Within r²SCAN, BaSc2S3 in P-3m1 is found to have a formation energy of -2.17 eV atom⁻¹. BaGa2As2O7 in R32 was studied in HSE06, where its HSE06 conduction-band complexity factor equals 4.5, its m_e* (HSE06, lightest direction) equals 1.34 m_e, its HSE06 conduction-band effective mass in the heavy-mass direction equals 8.11 m_e, its minimum vertical separation between the two lowest conduction bands near the CBM (HSE06) equals 0.68 eV, its assured electron Fermi-surface complexity factor N_v*K* at the HSE06 level equals 4.5 and its assured m*_DOS,e (HSE06) equals 5.07 m_e. LaN in P63/mmc (on the lattice of YN) was studied in HSE06, where its density of states within about 0.2 eV of the Fermi energy equals 0.086 states/eV per atom. Rh2ZrSb in P63/mmc was studied in r²SCAN, where its imaginary part of the interband dielectric function at 3 eV equals 21 and its imaginary part of the interband dielectric function at 5 eV equals 10. Within HSE06, BiF5 in I4/m is found to have an optical dielectric constant of 2.48, an index of refraction (n) of 1.57, a n_max − n_min of 0.002, a sub-bandgap reflectance of 0.050 and an electronic polarizability volume of 6.65 Å³ per formula unit. Within r²SCAN, HfZrCo4Si2 in P4/mmm is found to have a modulus of elasticity in shear of 86 GPa and a Young's modulus E of 226 GPa. Y4Zr3O12 in P1 was studied in r²SCAN, where its rms vibrational amplitude of yttrium along a single axis at T = 298 K equals 0.064 Å, its rms vibrational amplitude of zirconium along a single axis at T = 298 K equals 0.062 Å and its rms vibrational amplitude of oxygen along a single axis at T = 298 K equals 0.078 Å. Within r²SCAN, MnNb3Se6 in P6322 is found to have a V_zz at the Mn nucleus of -2.60 ×10²¹ V/m², an electric field gradient asymmetry η at the manganese nucleus of 0.00, a Mn quadrupolar coupling magnitude of 20.8 MHz, a maximum manganese nuclear quadrupole resonance (NQR) frequency of 6.23 MHz, a V_zz at the Se nucleus of 5.78 ×10²¹ V/m² and an electric field gradient asymmetry η at the selenium nucleus of 0.75. A (010) slab of CsBr3 (caesium tribromide) in Pnma (13.1 Å thick layer) was studied in HSE06, where its calculated min. direct gap equals 3.500 eV. Within r²SCAN, NaLaVO4 in P4/nmm (uniaxial [001] strain of -2.25%) (remark: not the ground state) is found to have a maximum local spin moment of 0.766 μB, a strain energy per atom of 1.825 meV/atom and a longitudinal stress in uniaxial tension (+) or compression (−) of -2.054 GPa. Mg2NiP in Amm2 was studied in r²SCAN, where its wavelength of the reflectance dip equals 460 nm and its reflectance at the local minimum of the reflection spectrum equals 40 %. Mo3PdSe8 in R-3 was studied in MACE-MPA-0 (machine-learned potential), where its min. optical phonon freq. at Γ (imag. as negative) equals 40.83 cm⁻¹. La2Y3Si4 (010) in P21/c (LaY-terminated, with Si beneath) was studied in r²SCAN, where its surface energy σ equals 1.25 J m-2. Pd3Au2Bi in Cmmm was studied in r²SCAN, where its D(E_F) equals 0.40 per eV per atom. The 189Os Mössbauer effect in Sr3Os2O9 in R-3m was studied in r²SCAN, where its Os isomer shift relative to a ¹⁸⁹Ir source equals -0.99 mm/s. NpPuN3 in C2/m was studied in r²SCAN, where its net spin moment equals 1.20 μ_B/atom.